{"compound": "Sr3SiO5", "space_group": "I4/mcm", "system": "(112) surface, ending in half a plane of Sr over O, from the bulk band edges", "method": "HSE06", "CBM depth below vacuum [eV]": -2.2}
{"compound": "(010)-oriented Nd2Co(SO4)2(TeO3)2 surface", "space_group": "#2", "system": "top layer O, then O and O, from the bulk band edges", "method": "r2SCAN+U", "remark": "4f levels left out", "CBM depth below vacuum [eV]": 3.2}
{"compound": "(10-10)-oriented CdZn2S2Se surface", "space_group": "#186", "system": "slab thickness = 3.4 Å", "method": "HSEsol", "CBM depth below vacuum [eV]": 3.2}
{"compound": "(101)-oriented chalcopyrite GaSb0.5As0.5 surface", "system": "top layer half a layer of Sb, then Ga, from the bulk band edges", "method": "r2SCAN+rVV10", "CBM depth below vacuum [eV]": 3.9}